We ran rev-vdW-DF2 on tetragonal MnFeSe₂ (space group No. 115) and found that its cell volume V is 72.41 Å³, its number of atoms in the cell is 4 and its volume per atom is 18.10 Å³.